Computed values

1. quadruple perovskite BiCu3Cr4O12 (space group No. 204): r²SCAN Curie temperature 439 K, mean-field estimate of the ordering temperature 539 K, ΘCW 539 K, bandwidth of the spin-wave dispersion 241 meV [lab value: BiCu3Cr4O12 (A-site-ordered perovskite): Curie temperature 190 K (approximate; ferrimagnetic, with monoclinic structural distortion)]
2. CaRuCoSi2 (space group No. 119), (100) surface plane, 10.0 Å thick layer: GGA-PBEsol work function Φ 4.3 eV
3. amorphous titanium niobium lead oxide (Nb/(Ti+Nb+Pb) = 0.12, Pb/(Ti+Nb+Pb) = 0.08): r2SCAN+rVV10 (remark: a learned potential made the glass; this method failed its lab check; its conductivities tend to be low) Allen-Feldman thermal conductivity at 100 K 0.454 W/m·K, Allen-Feldman thermal conductivity at 150 K 0.671 W/m·K, Allen-Feldman thermal conductivity at 200 K 0.829 W/m·K, Allen-Feldman thermal conductivity at 250 K 0.942 W/m·K, Allen-Feldman thermal conductivity at 400 K 1.13 W/m·K, Allen-Feldman thermal conductivity at 500 K 1.18 W/m·K
4. Li2Cd3GeTe3Se3 (space group No. 1), (111) surface plane: r²SCAN (remark: may be polar) E_surf 0.3 J/m2